Calculated properties

Nb1 Si1 Zr1 (space group Pnma); r2SCAN; unscreened plasma frequency 3.03 eV; rms electron group velocity at E$_{F}$ 3.31 ×10⁵ m/s; λ × ρ$_{0}$ 19.2 ×10⁻¹⁶ Ω m²; ω$_{p}$,min 2.55 eV; plasma frequency along the direction where it is highest 3.68 eV; resistivity–mean free path product along the best axis 13.0 ×10⁻¹⁶ Ω m²
Bi2 Ca1 Li4 (space group R$\bar{3}$m); r2SCAN; energy separation between the two highest valence bands 0.00 eV
amorphous Ta67Bi21Al6W6 oxide; r²SCAN+rVV10 (remark: a learned potential made the glass); average Born dynamical charge of aluminum 3.31 e; average Born dynamical charge of bismuth 4.51 e; average Born dynamical charge of oxygen -2.43 e; average Born dynamical charge of tantalum 6.02 e; average Born dynamical charge of tungsten 5.80 e
Co2 Fe5 (space group R$\bar{3}$m), (0001) face, film 11.3 angstroms in thickness; EAM (force field); surface formation energy 1.97 J m⁻²
O4 Pb1 Tl2 V1 (space group P2$_{1}$/m); r²SCAN+U (remark: the magnetic order is undecided); maximum magnetic moment on an individual atom 0.74 Bohr magnetons; magnetization 0.07 T; FM stabilisation energy against the most favourable competing order 0.0 meV per magnetic atom
As2 Mg6 Mn1 (space group P$\bar{6}$2m), +1.5% axial strain along [0001] at fixed cross-section; TM; calculated energy gap 0.00 eV
Li14 N6 O3 P2 (space group P$\bar{3}$), for T = 300 K; r2SCAN; heat-carrier mean free path (median) 26 nm; κ-weighted median phonon speed 5.5 km/s; median relaxation time of heat-carrying phonons 4.6 ps
Nb3 V4 (space group R$\bar{3}$m); r2SCAN; mean atomic volume 15.4 Å3/atom
B1 Mn1 O4 Pb1 (space group Pnma); r²SCAN+U; m$_{h}$* along c 1.2 m_e; b-axis hole effective mass 1.2 m_e; m*$_{h}$,a 2.3 m_e
Sc2Ir12B7 (space group P-6); r2SCAN; C11 380 GPa; C12 328 GPa; C13 212 GPa; C33 360 GPa; C44 145 GPa
Bi1 Ce1 Cl2 O2 (space group P4mm); r²SCAN+U; E$_{hull}$ 8 meV atom⁻¹; crystal density 6.60 g/cm3
Ga1 Rh2 Zr1 (space group I4/mmm); HSE06; Debye temperature derived from elastic moduli 382.7 K
antifluorite Li$_{2}$Po; r²SCAN+rVV10; mean atomic volume 24.6 Å3/atom
Gd1 Lu1 O3 (space group P3m1), superlattice with a 1 + 1 repeat; PBEsol; crystal density 9.546 g/cm3; average nearest-neighbor distance 2.252 Å; cell length a 3.637 Å; lattice parameter c 5.774 Å; average distance from Gd to its 7 nearest neighbors 2.372 Å; average distance from Lu to its 7 nearest neighbors 2.340 Å
Fe3Ge on Ge(001); r²SCAN with HSE06 band edges; barrier height Φ$_{Bn}$ 0.55 eV; barrier height Φ$_{Bp}$ 0.11 eV
Ag3 Cl7 Mo1 (space group Cm); r²SCAN+U+rVV10 shifted to the HSE06 gap; calculated blueshift of the absorption onset from the bandgap 0.06 eV; direct-transition absorption onset at α = 10 × 10⁴ cm⁻¹ 1.52 eV; absorption coefficient at 589 nm from direct transitions 15 per μm; theoretical maximum power conversion efficiency of a 0.5 μm thick solar cell from direct absorption 30.8 %